LiHSeO3 [P212121]
functional: DFT (r2SCAN)
maximum longitudinal piezoelectric coefficient e$_{33}$*: 0.03 C m⁻²
max. longitudinal piezo coefficient d: 0.9 pC/N
max. piezo charge constant d (shear mode): 6.1 pC/N
absolute hydrostatic piezoelectric constant d$_{h}$: 0.0 pC/N
(k_t²)_max: 0.1 %
largest squared electromechanical coupling factor for thickness-shear vibration: 0.6 %

ordered CuIn$_{0.75}$Al$_{0.25}$Se$_{2}$ [P1]
functional: DFT (r2SCAN)
maximum longitudinal piezoelectric coefficient e$_{33}$*: 0.13 C m⁻²
max. longitudinal piezo coefficient d: 1.8 pC/N
max. piezo charge constant d (shear mode): 3.9 pC/N
absolute hydrostatic piezoelectric constant d$_{h}$: 0.0 pC/N
largest longitudinal piezoelectric voltage constant: 15.9 mV m/N
(k_t²)_max: 0.1 %

AgTaP2O6(P2O7) [P212121]
functional: DFT (r2SCAN)
maximum longitudinal piezoelectric coefficient e$_{33}$*: 0.11 C m⁻²
max. longitudinal piezo coefficient d: 2.3 pC/N
max. piezo charge constant d (shear mode): 7.4 pC/N
absolute hydrostatic piezoelectric constant d$_{h}$: 0.0 pC/N
largest longitudinal piezoelectric voltage constant: 30.8 mV m/N
(k_t²)_max: 0.2 %

CdGaSbS [R3m]
functional: r2SCAN+rVV10 and r2SCAN
maximum longitudinal piezoelectric coefficient e$_{33}$*: 0.23 C m⁻²
max. longitudinal piezo coefficient d: 2.0 pC/N
max. piezo charge constant d (shear mode): 1.7 pC/N
absolute hydrostatic piezoelectric constant d$_{h}$: 2.2 pC/N
largest longitudinal piezoelectric voltage constant: 19.2 mV m/N
(k_t²)_max: 0.5 %